Simulation summary

## HfO₂/Cr₃W interface
r2SCAN with HSE06 band edges results
remark: a learned potential made the glass; doubtful
p-type barrier height: 3.97 eV

## CdTi on amorphous SiO2
r2SCAN with HSE06 band edges results
remark: a learned potential made the glass; doubtful
p-type barrier height: 5.40 eV